When tetragonal TiPd6Ag [P4/mmm, No. 123] is calculated with DFT-r2SCAN, the volume of the unit cell (8 atoms) is 121.0 Å³ and the volume per atom is 15.13 Å³.
We ran PET-OMat-S (machine-learned potential) on tetragonal Mn2AuZn [P4/mmm, No. 123] (remark: not the ground state) and found that its volume of the unit cell (4 atoms) is 61.29 Å³.
When trigonal CaInAlF6 [P312, No. 149] is calculated with DFT-r2SCAN, the volume of the unit cell (Z = 1) is 151.8 Å³ and the volume per atom is 16.87 Å³.
We ran DFT-PBEsol on orthorhombic In4SnPb3 [C222, No. 21] and found that its volume of the unit cell (Z = 2) is 441.1 Å³.